{"compound": "Sc2In2AlN5", "space_group": "C2/m", "system": "V_{N} (q = 0) (next to 2 In and 4 Sc), supercell size: 30 atoms, reference: pure elements", "method": "PET-OMat-S (machine-learned potential)", "formation energy [eV]": 2.17}
{"compound": "C15 ZrZn2", "system": "V_{Zr} (q = 0), zinc-rich, 24 atoms/cell", "method": "PBEsol", "formation energy [eV]": 0.89}
{"compound": "B2CS", "space_group": "R3m", "system": "S_{C} (q = 0), supercell size: 28 atoms, reference: pure elements", "method": "BLYP", "remark": "doubtful: it includes the strain energy of another functional's geometry", "formation energy [eV]": 3.10}
{"compound": "alpha-SnS", "space_group": "Pnma", "system": "Li_{i} (q = 0), sulfur-rich, 32 atoms/cell", "method": "PET-OMat-S (machine-learned potential)", "remark": "doubtful: it includes the strain energy of another functional's geometry", "formation energy [eV]": -0.64}
{"compound": "Ba2TiSnO6", "space_group": "Fm-3m", "system": "V_{O} (q = 0), supercell size: 30 atoms, reference: pure elements", "method": "PBE", "remark": "doubtful: it includes the strain energy of another functional's geometry", "formation energy [eV]": 3.45}
{"compound": "Cs2SnI6", "space_group": "Fm-3m", "system": "V_{Sn} (q = 0), supercell size: 36 atoms, reference: pure elements", "method": "r²SCAN+D3(BJ)", "remark": "doubtful: it includes the strain energy of another functional's geometry", "formation energy [eV]": 5.48}